## PtSi2 in Cmce
r2SCAN results
V/N: 15.5 Å³/atom

## ordered Mg1.5Zn0.5PbS2Se in P1
PBEsol results
V/N: 26.0 Å³/atom